First-principles data

Task: estimate the r2SCAN meta-GGA result for TiNiP [Pnma, #62].
Answer: net moment 0.00 μB/formula unit

Q: What does r2SCAN+rVV10 give for NbTe2Br6 [P-1, #2]?
A: The net moment is 0.00 μB/formula unit.

Q: What does HSE06 hybrid DFT give for ZrCoNiIn [F-43m, #216]?
A: The net moment is 2.0 μB/formula unit.

Q: What does r2SCAN meta-GGA give for CaMg8Ag4 [I4/mmm]?
A: The net moment is 0.00 μB/formula unit.

Task: estimate the r2SCAN+rVV10 result for Mn2Sc2S5 [I-4, #82].
Answer: net moment 0.00 μB/formula unit

Q: What does r2SCANh give for Cu3HgMnSbO6 [C2, #5]?
A: The net moment is 0.00 μB/formula unit.

Q: What does r2SCAN meta-GGA give for MnFe3O8 [C2/m, #12]?
A: The net moment is 0.00 μB/formula unit.

Q: What does r2SCAN meta-GGA give for Co19Ir5 [R-3m, #166]?
A: The net moment is 0.00 μB/formula unit.

Task: estimate the DFT (PBE) result for Sr3BiI3 [Pm-3m, #221].
Answer: net moment 0.00 μB/formula unit

Task: estimate the r2SCAN meta-GGA result for Zr3Cu5 [C2/c, #15] (remark: the magnetic order is undecided).
Answer: net moment 0.00 μB/formula unit

Task: estimate the r2SCAN+U result for sodium manganese silicate (Na2MnSiO4) [Pc, #7].
Answer: net moment 0.00 μB/formula unit

Task: estimate the r2SCAN meta-GGA result for Li3LaPt2 [C2/m, #12].
Answer: net moment 0.00 μB/formula unit

Q: What does r2SCAN meta-GGA give for MnAl2Sn [P4/nmm, #129]?
A: The net moment is 0.00 μB/formula unit.

Q: What does r2SCAN meta-GGA give for yttrium oxytelluride (Y2O2Te) [I4/mmm, #139]?
A: The net moment is 0.00 μB/formula unit.

Task: estimate the r2SCAN+rVV10 result for Ac2CdSe4 [Fd-3m].
Answer: net moment 0.00 μB/formula unit

Q: What does r2SCAN meta-GGA give for Mn3Ni8Al5 [Pm-3m, #221]?
A: The net moment is 14.02 μB/formula unit.

Task: estimate the r2SCAN meta-GGA result for Zn2PaPuO8 [Cmmm, #65].
Answer: net moment 1.00 μB/formula unit

Task: estimate the r2SCAN+U result for TlHgFeF6 [P-31c, #163].
Answer: net moment 0.00 μB/formula unit

Task: estimate the r2SCAN+rVV10 result for RbAgPuSeS2 [P2_1/m, #11].
Answer: net moment 4.02 μB/formula unit

Q: What does r2SCAN meta-GGA give for Mn2FeB2 [P4/mbm, #127]?
A: The net moment is 6.53 μB/formula unit.

Task: estimate the r2SCAN meta-GGA result for Mn2AsTe [I4/mmm, #139].
Answer: net moment 0.00 μB/formula unit

Q: What does r2SCAN+U give for cobaltic sulfate (Co2(SO4)3) [P-1, #2]?
A: The net moment is 0.00 μB/formula unit.

Task: estimate the HSE06+D3 result for thallous chloride (TlCl) [Fm-3m, #225].
Answer: net moment 0.00 μB/formula unit

Task: estimate the DFT (PBE) result for Zn3NiO4 [Pm-3m, #221].
Answer: net moment 0.00 μB/formula unit

Task: estimate the r2SCAN meta-GGA result for Sc3Se2S2 [C2/m, #12].
Answer: net moment 0.00 μB/formula unit

Task: estimate the r2SCAN+U result for La2MgMoO6 [P2_1/c, #14].
Answer: net moment 0.00 μB/formula unit

Q: What does DFT (PBEsol) give for Zr2Ti2CrN5 [I4/mmm, #139] (remark: another spin order may be lower)?
A: The net moment is 2.46 μB/formula unit.

Task: estimate the HSE06 hybrid DFT result for Mg2CdTeSe2 [Cmc2_1, #36].
Answer: net moment 0.00 μB/formula unit

Task: estimate the r2SCAN+U result for Mn2AlO2F3 [P2_1, #4].
Answer: net moment 0.00 μB/formula unit

Task: estimate the DFT-LDA result for MnNiSn [P6_3/mmc, #194] (remark: another spin order may be lower).
Answer: net moment 3.63 μB/formula unit

Task: estimate the revPBE result for Co2FeSi [Fm-3m].
Answer: net moment 5.58 μB/formula unit

Q: What does r2SCAN+rVV10 give for V2Pd3Pt3 [Fmmm, #69] (remark: another spin order may be lower)?
A: The net moment is 2.65 μB/formula unit.